First-principles data

r2SCAN+rVV10 shifted to the HSE06 gap predicts that Rb2Tl2Se2S (C2/m) has an ideal PCE at 0.5 μm absorber thickness (direct transitions only) of 12.2 %.